Computed values

BaMgAgAl2 (Imm2); DFT (r2SCAN); elastic constant (C11): 95.7 GPa; elastic constant (C12): 14.8 GPa; elastic constant (C13): 38.0 GPa; elastic constant (C22): 93.7 GPa; elastic constant (C23): 33.3 GPa; elastic constant (C33): 70.7 GPa
rock-salt ErSb (Fm-3m); r2SCAN+rVV10; elastic constant (C11): 171 GPa; elastic constant (C12): 18.3 GPa; elastic constant (C44): 30.1 GPa
TcCuO4 (Cmcm, orthorhombic); DFT (r2SCAN); elastic constant (C44): 32.2 GPa; elastic constant (C55): 9.9 GPa; elastic constant (C66): 21.8 GPa
Ta2CrSe4 (C2/m, monoclinic); DFT (r2SCAN); elastic constant (C46): -1.2 GPa
InCrB2O6 (R-3, rhombohedral); r2SCAN+U; elastic constant (C11): 395 GPa; elastic constant (C12): 144 GPa; elastic constant (C13): 123 GPa; elastic constant (C33): 231 GPa; elastic constant (C44): 87.6 GPa; elastic constant (C14): 30.6 GPa
Ga2Ir2Co2FeTi (P-4m2, tetragonal); DFT (r2SCAN); elastic constant (C11): 362 GPa; elastic constant (C12): 101 GPa; elastic constant (C13): 176 GPa; elastic constant (C33): 284 GPa; elastic constant (C44): 127 GPa; elastic constant (C66): 50.0 GPa
InPt3Sc2 (P-3m1, trigonal); DFT (r2SCAN); elastic constant (C11): 226 GPa; elastic constant (C12): 125 GPa; elastic constant (C13): 109 GPa; elastic constant (C33): 232 GPa; elastic constant (C44): 26.0 GPa; elastic constant (C14): 21.7 GPa
Pd3Pt4In2 (C2/m); DFT (r2SCAN); elastic constant (C11): 264 GPa; elastic constant (C12): 173 GPa; elastic constant (C13): 152 GPa; elastic constant (C22): 242 GPa; elastic constant (C23): 173 GPa; elastic constant (C33): 272 GPa
Mo2VNb2 (R-3m, rhombohedral); DFT (r2SCAN); elastic constant (C11): 313 GPa; elastic constant (C12): 160 GPa; elastic constant (C13): 182 GPa; elastic constant (C33): 253 GPa; elastic constant (C44): 97.4 GPa; elastic constant (C14): 26.5 GPa
In4Y3La2 (P2_1/c, monoclinic); DFT (r2SCAN); elastic constant (C44): 34.4 GPa; elastic constant (C55): 37.6 GPa; elastic constant (C66): 38.2 GPa; elastic constant (C15): -4.3 GPa; elastic constant (C25): -2.3 GPa; elastic constant (C35): -1.3 GPa
Mn5WV4 (P4/mmm, tetragonal); DFT (r2SCAN); elastic constant (C11): 192 GPa; elastic constant (C12): 43.0 GPa; elastic constant (C13): 66.3 GPa; elastic constant (C33): 212 GPa; elastic constant (C44): 88.0 GPa; elastic constant (C66): 86.0 GPa
C8H14K2O12 (P2_1/c, monoclinic); r2SCAN+rVV10; elastic constant (C11): 51.5 GPa; elastic constant (C12): 9.5 GPa; elastic constant (C13): 13.5 GPa; elastic constant (C22): 37.6 GPa; elastic constant (C23): 17.7 GPa; elastic constant (C33): 30.5 GPa
C16H18CuO10 (P-1); r2SCAN+rVV10; elastic constant (C44): 24.3 GPa; elastic constant (C55): 5.8 GPa; elastic constant (C66): 7.7 GPa; elastic constant (C14): -3.5 GPa; elastic constant (C15): -1.8 GPa; elastic constant (C16): 0.1 GPa
VSr2F7 (P2_1/c, monoclinic); r2SCAN+U; elastic constant (C46): 1.9 GPa
MgNbPt6 (P4/mmm); DFT (r2SCAN); elastic constant (C11): 335 GPa; elastic constant (C12): 180 GPa; elastic constant (C13): 186 GPa; elastic constant (C33): 329 GPa; elastic constant (C44): 126 GPa; elastic constant (C66): 124 GPa
C12H8N4Nd2O14 (C2/c, monoclinic); r2SCAN+rVV10; elastic constant (C46): -5.1 GPa
ordered Ga0.5Al1.5O3 (R-3, rhombohedral); DFT (r2SCAN); elastic constant (C11): 475 GPa; elastic constant (C12): 171 GPa; elastic constant (C13): 126 GPa; elastic constant (C33): 468 GPa; elastic constant (C44): 129 GPa; elastic constant (C14): -21.7 GPa
C3H9Br2N (P2_1/c, monoclinic); r2SCAN+rVV10; elastic constant (C11): 17.9 GPa; elastic constant (C12): 10.3 GPa; elastic constant (C13): 11.7 GPa; elastic constant (C22): 18.6 GPa; elastic constant (C23): 7.8 GPa; elastic constant (C33): 19.3 GPa
Ba8Al10O41B12 (P-1, triclinic); DFT (r2SCAN); elastic constant (C24): 3.2 GPa; elastic constant (C25): 5.3 GPa; elastic constant (C26): 11.8 GPa; elastic constant (C34): -6.2 GPa; elastic constant (C35): 4.6 GPa; elastic constant (C36): 0.9 GPa
danburite (CaSi2B2O8); DFT (r2SCAN); elastic constant (C11): 148 GPa; elastic constant (C12): 79.7 GPa; elastic constant (C13): 62.3 GPa; elastic constant (C22): 237 GPa; elastic constant (C23): 60.6 GPa; elastic constant (C33): 230 GPa
GaPO4 (Cc, monoclinic); DFT (r2SCAN); elastic constant (C44): 3.3 GPa; elastic constant (C55): 56.4 GPa; elastic constant (C66): 19.8 GPa; elastic constant (C15): -1.8 GPa; elastic constant (C25): -5.8 GPa; elastic constant (C35): -0.8 GPa
VTi2Te4 (Cm, monoclinic); DFT (r2SCAN); elastic constant (C44): 37.1 GPa; elastic constant (C55): 28.0 GPa; elastic constant (C66): 38.5 GPa; elastic constant (C15): -12.1 GPa; elastic constant (C25): 8.5 GPa; elastic constant (C35): 5.5 GPa
ordered Ba0.25Sr0.75Pt2 (R3m, rhombohedral); DFT (r2SCAN); elastic constant (C11): 201 GPa; elastic constant (C12): 92.8 GPa; elastic constant (C13): 86.8 GPa; elastic constant (C33): 203 GPa; elastic constant (C44): 47.9 GPa; elastic constant (C14): -8.2 GPa
CoMnYGe2 (I-4m2, tetragonal); DFT (r2SCAN); elastic constant (C11): 178 GPa; elastic constant (C12): 48.9 GPa; elastic constant (C13): 64.8 GPa; elastic constant (C33): 195 GPa; elastic constant (C44): 79.2 GPa; elastic constant (C66): 73.5 GPa